Calculated properties

| compound | symmetry | method | result |
|---|---|---|---|
| CdHgTe2 | P-4m2 | MACE-MPA-0 (machine-learned potential) | conventional cell volume 147.6 Å³; number of formula units Z 1 |
| TcPt2O6 | P-31m, No. 162 | r2SCAN meta-GGA | unit cell volume 96.39 Å³; number of atoms in the cell 9; volume per atom 10.71 Å³ |
| AgLi3I4 | Pc, No. 7 | MACE-MPA-0 (machine-learned potential) | conventional cell volume 553.6 Å³; number of formula units Z 2 |
| Zn2HgTe3 | Cc, No. 9 | r2SCAN+rVV10 | unit cell volume (Z = 4) 725.0 Å³; volume per atom 30.21 Å³ |
| Y2(CN2)3 | R-3c | HSE06 hybrid DFT | cell volume V (hexagonal axes, Z = 6) 1072 Å³ |
| C3H3O3N7 | P-1, No. 2 | r2SCAN+rVV10 | unit cell volume 333.1 Å³; number of formula units Z 2 |
| Ni3Zn | I4/mmm | DFT (PBEsol) | unit cell volume (16 atoms) 174.4 Å³ |
| AlZr2Hf2ScN2 | P3m1, No. 156 | SevenNet-l3i5 (machine-learned potential) | volume of the conventional unit cell (8 atoms) 134.7 Å³ |